| crystal | space group | method | cell volume V [Å³] | number of formula units Z | volume per atom [Å³] |
|---|---|---|---|---|---|
| BaSrCa2Zn2Te6 | Amm2 | LDA | 706.8 | 2 | 29.45 |